{"formula": "CaPbRu2O6", "sg": "I-42m, No. 121", "xc": "LDA", "remark": "doubtful", "cell volume (Z = 2) [Å³]": 229.4, "volume per atom [Å³]": 11.47}
{"formula": "Mg6S3SeTe2", "sg": "P3m1, No. 156", "xc": "PBEsol", "cell volume (Z = 1) [Å³]": 316.6}
{"formula": "TlEuCl3", "sg": "R-3c", "xc": "r²SCAN+rVV10", "cell volume (hexagonal axes) [Å³]": 944.4, "number of atoms in the cell": 30}
{"formula": "AlAsS4", "sg": "Cmmm", "xc": "PBE", "cell volume [Å³]": 238.5, "number of formula units Z": 2}
{"formula": "ZrNbAlC", "sg": "P-6m2, No. 187", "xc": "TPSS", "cell volume (Z = 2) [Å³]": 126.0}
{"formula": "TiIrAgAl6", "sg": "P4mm", "xc": "r2SCAN", "cell volume [Å³]": 165.2, "number of formula units Z": 1}
{"formula": "Mn2AlOsO6", "sg": "R3, No. 146", "xc": "r²SCAN+U", "cell volume (hexagonal axes) [Å³]": 318.0, "number of atoms in the cell": 30, "volume per atom [Å³]": 10.60}
{"formula": "AgBiO3", "sg": "C2/m, No. 12", "xc": "GAM", "cell volume [Å³]": 332.8, "number of atoms in the cell": 20}